Simulation summary

| Compound | Space group | Method | Result |
|---|---|---|---|
| Eu2SiN3 | Cmce | DFT-r2SCAN | ρλ product along the least favorable axis 80.4 ×10⁻¹⁶ Ω m²; spin polarization of the current 100 % |
| AgMg (110)/TiSi₂ (111) (C49 structure) interface | - | r2SCAN+rVV10 | interfacial work of separation 1.73 J/m^2; work of adhesion (capped at twice the metal surface energy) 1.73 J/m^2; Young's contact angle 54 deg; interlayer distance at the interface 2.01 Å |